FrLiSe in P4/nmm was studied in r2SCAN with spin–orbit coupling, where its hole-band spin splitting equals 0.00 meV, its linear spin-splitting coefficient for holes equals 0.00 eV Å, its conduction band spin-splitting energy equals 0.00 meV and its conduction-band spin-splitting coefficient α equals 0.00 eV Å. MoCr4(100) in I4/m (6.5 Å film) was studied in HSE06, where its DOS near E_F (about ±0.2 eV) equals 0.774 states/eV per atom. Within r2SCAN+rVV10, TaN(10-10) (P-6m2)/TiAlN2(001) (P4/mmm) [rock salt (100)] is found to have a work of separation (WoS) of 4.27 J/m2, a shortest interatomic distance across the interface of 1.88 Å and a ΔΦ (TaN relative to TiAlN2) of 2.86 eV. Within r2SCAN+rVV10, amorphous Si61Al30Ge9 oxide (remark: a learned potential made the glass; this method failed its lab check; its conductivities tend to be low) is found to have a k_AF (T = 600 K) of 1.06 W/m·K. Sr2Pd3O8 in R-3m was studied in r²SCAN, where its E above hull equals 20 meV/atom, its E_coh equals 4.34 eV atom⁻¹ and its calculated density equals 5.69 g/cc. La2AuAl6Si4 in R-3m was studied in r²SCAN, where its partial DOS of La 5d states at E_F per eV and La atom equals 0.64, its partial DOS of La 4f states at E_F per eV and La atom equals 0.077, its partial DOS of Au 5d states at E_F per eV and Au atom equals 0.027, its partial DOS of Al 3p states at E_F per eV and Al atom equals 0.13 and its partial DOS of Si 3p states at E_F per eV and Si atom equals 0.14. Ge3Si13 in P1 was studied in r²SCAN, where its ratio of bulk to shear moduli (K/G) equals 1.38, its longitudinal sound velocity equals 7.85 km/s, its shear-wave speed c_s equals 4.76 km/s, its average sound velocity equals 5.27 km/s, its Debye temperature θ_D equals 572 K and its κ_min equals 1.3 W/m·K. Within GW (G0W0 from r2SCAN), Ca4SbAsO in I4mm is found to have a calculated direct band gap of 2.68 eV, a Z factor at the valence band edge of 0.77, a QP weight at the CBM of 0.78, a calculated E_g^SOC of 2.31 eV and a calculated direct band gap with SOC of 2.55 eV. Within r2SCAN with HSE06's shift, a-Zn25.2Ga11.7Al4.5In3.6O55 (remark: a learned potential made the glass) is found to have a real part of the refractive index at 633 nm of 1.954. the Nb(110)/N-terminated Ta2N(−12−11) (ε-Fe2N structure) interface was studied in r2SCAN+rVV10, where its interfacial cleavage energy equals 4.28 J/m2, its work of adhesion (limited to the metal's work of cohesion) equals 4.28 J/m2, its wetting angle equals 43 degrees and its interface spacing equals 1.25 Å. Na2NiH5 in P4/mmm was studied in r²SCAN, where its resistivity × MFP, worst axis equals 72.0 ×10⁻¹⁶ Ω m². N on Al's site in Al2(CN2)3 in R-3c was studied in DD-RSH-CAM, where its transition level ε(0/+1) measured from the VBM equals 1.10 eV and its transition level ε(0/+1) measured down from the CBM equals 4.45 eV.